Q: What does r2SCAN+rVV10 shifted to the HSE06 gap give for Cs2Cu2Sb2Se5 [P-1, triclinic]?
A: The refractive index at 589 nm nearly normal to the ac plane is 2.67, the real part of the refractive index for E ∥ c at 589 nm is 3.17 and the principal refractive index at 589 nm (4° from a) is 3.57.

Q: What does HSEsol give for Heusler TiPd2Al [Fm-3m]?
A: The calculated band gap is 0.00 eV.

Q: What does r2SCAN give for the (001) facet of W3Mo [P4/mmm, tetragonal] (terminated by half a plane of WMo, with 2 W beneath)?
A: The outward relaxation of surface W atoms relative to the slab center is -0.21 angstrom and the outward relaxation of surface Mo atoms relative to the slab center is -0.19 angstrom.

Task: estimate the r2SCAN result for Te substituting for Se in InAlSe2 [I4/mcm] (1 in 16).
Answer: electronic DOS in a window of about ±0.4 eV centered on the Fermi energy 0.115 states/eV per atom